HSEsol run on Cs₂BiInCl₆ (C2/m) finished: net moment = 0.00 μB/formula unit
hybrid DFT (HSE06) run on Ag₇ZrF₁₅ (Cm) finished: magnetic moment per formula unit = 0.00 μB
DFT (r2SCAN) run on Cr₃CoN (Cmcm) finished: magnetic moment = 0.00 μB/formula unit
DFT (r2SCAN) run on Sc₂GeTe (R-3m) finished: total spin moment = 0.00 μB/formula unit
DFT (r2SCAN) run on Sc₃MgC₄ (Immm) finished: net moment = 0.00 μB/formula unit
DFT (r2SCAN) run on Gd2S3-type Sc₂O₃ finished: magnetic moment per formula unit = 0.00 μB
DFT (r2SCAN) run on NaPd₂ (Fd-3m) finished: total magnetic moment per formula unit = 0.00 μB
DFT (r2SCAN) run on Sr₄SnO₆ (R-3c) finished: magnetic moment = 0.00 μB/formula unit
DFT (r2SCAN) run on Ca2Mn2Zn15 (R-3m) finished: total magnetic moment per formula unit = 0.00 μB
DFT (LDA) run on CrNb₂CN₂ (P-3m1) (remark: another spin order may be lower) finished: magnetic moment = 2.12 μB/formula unit
v2-sregTM run on TiPt₂Se₄Te₂ (P-3m1) finished: total magnetic moment per formula unit = 0.23 μB
rev-vdW-DF2 run on Fe₂AuC (C2/m) (remark: another spin order may be lower) finished: magnetic moment per formula unit = 3.34 μB
DFT (r2SCAN) run on Er2CuAl (P4/mmm) (remark: 4f moments left out) finished: net moment = 0.00 μB/formula unit
r²SCAN+rVV10 run on kamiokite (Fe₂Mo₃O₈) (remark: in its own antiferromagnetic order) finished: net magnetic moment = 0.00 μB/formula unit
DFT (r2SCAN) run on Mo₃Se₄ (P6₃/m) (remark: the magnetic order is undecided) finished: magnetic moment = 1.37 μB per formula unit
r²SCAN+rVV10 run on La₄N₂S₃ (Pnnm) finished: total spin moment = 0.00 μB per formula unit
SCAN run on FeCuAl (P4/nmm) finished: magnetic moment per formula unit = 2.27 μB
DFT (r2SCAN) run on Eu₂Pd₂In (C2/c) finished: total magnetic moment per formula unit = 14.16 μB
DFT (r2SCAN) run on Zn4GeAs2S3 (I-4m2) finished: magnetic moment = 0.00 μB/formula unit
DFT-PBEsol run on Re₂Co₃Zn (P-3m1) (remark: doubtful: this method may have relaxed the cell to another structure than the given one; another spin order may be lower) finished: total magnetic moment = 2.38 μB per formula unit
AM05 run on Ti2PdAg (Fm-3m) finished: magnetic moment per formula unit = 0.00 μB
DFT (r2SCAN) run on LiTi₂N₃ (Fddd) finished: total magnetization per formula unit = 0.00 Bohr magnetons
r²SCAN+U run on Fe₂Cr₃O₈ (C2/m) finished: magnetic moment = 2.00 μB per formula unit
DFT-PBE run on BaCaSc₂O₅ (P4/mmm) finished: total magnetic moment = 0.00 μB per formula unit